Computed values

We ran PET-OMAD-S (machine-learned potential) on PtBiTe in Pmn21 and found that its unit-cell volume is 155.3 Å³ and its number of atoms in the cell is 6.
We ran r²SCAN+rVV10 on Ti₃Na₂Te₂ in No. 139 and found that its unit-cell volume is 331.0 Å³ and its number of formula units Z is 2.
When Mo₂Cs₃Br₉ in No. 160 is calculated with r²SCAN+U, the unit-cell volume (hexagonal axes, 42 atoms) is 1491 Å³ and the volume per atom is 35.51 Å³.
We ran LDA on ordered Na₀.₅Li₁.₅S in No. 115 and found that its unit cell volume (6 atoms) is 99.46 Å³ and its volume per atom is 16.58 Å³.
When CuScTe₂ in No. 113 is calculated with r²SCAN, the volume of the unit cell is 201.4 Å³ and the number of atoms in the cell is 8.
We ran r²SCAN+U on Cu₁₀SrO₆ in No. 14 and found that its volume of the unit cell is 957.4 Å³ and its number of formula units Z is 4.
We ran PET-OMAD-S (machine-learned potential) on InCu₃ in No. 164 and found that its conventional cell volume is 57.48 Å³ and its number of atoms in the cell is 4.
We ran r²SCAN on GaFe₂Mn₃Ge₂ in No. 63 and found that its unit-cell volume (Z = 4) is 436.8 Å³.
We ran r²SCAN+D3(BJ) on NbSc₂NaN₄ in No. 42 and found that its unit-cell volume is 364.2 Å³, its number of formula units Z is 4 and its volume per atom is 11.38 Å³.
When AlSr₂GeAs in No. 11 is calculated with GGA-PBEsol, the unit cell volume is 286.0 Å³ and the number of formula units Z is 2.
When PtMg₂Y in No. 63 is calculated with r²SCAN, the unit cell volume (16 atoms) is 347.7 Å³.
When RuRh2Pt in I-4m2 is calculated with r²SCAN, the unit cell volume (Z = 2) is 112.2 Å³ and the volume per atom is 14.02 Å³.
We ran OFR2 on IrBa in No. 63 and found that its cell volume is 239.7 Å³ and its number of formula units Z is 4.
When NiPt₂W in No. 47 is calculated with SOGGA, the volume of the conventional unit cell (Z = 1) is 55.30 Å³.
When Ir₂HfSc in No. 65 is calculated with GGA-PBEsol, the unit cell volume is 133.5 Å³ and the number of formula units Z is 2.
When CuAu₂Ni in No. 47 is calculated with HSE06, the unit cell volume is 57.39 Å³ and the number of atoms in the cell is 4.
When Ge₂Bi₂Te₅ in No. 8 is calculated with PET-OMAD-S (machine-learned potential), the unit-cell volume is 562.6 Å³, the number of atoms in the cell is 18 and the volume per atom is 31.25 Å³.
When TlHgCl3 in Pnma is calculated with HSE06+D3 (remark: D3 may have made this false), the cell volume V is 555.0 Å³ and the number of atoms in the cell is 20.
When NiCrPd₂O₄ in No. 10 is calculated with SevenNet-0 (machine-learned potential), the unit-cell volume is 95.67 Å³ and the number of atoms in the cell is 8.
When ordered In₀.₈Ga₀.₂Te in No. 8 is calculated with r²SCAN+rVV10, the unit-cell volume (40 atoms) is 1388 Å³.
We ran HSE06 on Ag2HgGeSe4 in I-42m and found that its unit-cell volume is 428.3 Å³ and its number of formula units Z is 2.
We ran r²SCAN on Nb₄₂Hf₇Ge₂₃ in No. 6 and found that its unit cell volume (72 atoms) is 1259 Å³ and its volume per atom is 17.49 Å³.
When ZnCdSSe in No. 156 is calculated with GGA-PBEsol, the conventional cell volume is 94.34 Å³ and the number of formula units Z is 1.
We ran r²SCAN on Sr4Mg3Pd2 in C2/m and found that its volume of the unit cell (18 atoms) is 567.4 Å³.
We ran LDA on AlFe₂Mn in No. 166 and found that its volume of the unit cell (hexagonal axes, 12 atoms) is 127.7 Å³.
We ran r²SCAN+rVV10 on PtBa₄I₃ in No. 13 and found that its conventional cell volume (Z = 2) is 683.2 Å³ and its volume per atom is 42.70 Å³.
We ran r²SCAN+rVV10 on SnZnSb₂ in No. 122 and found that its cell volume is 496.8 Å³ and its number of atoms in the cell is 16.
We ran vdW-DF-cx on haydeeite (Cu₃MgO₆H₆Cl₂) and found that its unit-cell volume is 191.5 Å³ and its number of formula units Z is 1.
When PbNi7Al16O32 in Cm is calculated with r²SCAN+U, the unit-cell volume (Z = 2) is 1091 Å³ and the volume per atom is 9.740 Å³.
When V₃LaO₉ in No. 11 is calculated with r²SCAN, the unit-cell volume is 345.5 Å³, the number of atoms in the cell is 26 and the volume per atom is 13.29 Å³.
When SnGe8Si in Cm is calculated with GGA-PBE, the volume of the unit cell is 495.4 Å³ and the number of formula units Z is 2.
When ordered Ga₀.₅Al₀.₅N in No. 129 is calculated with rVV10, the volume of the conventional unit cell is 74.44 Å³, the number of atoms in the cell is 8 and the volume per atom is 9.305 Å³.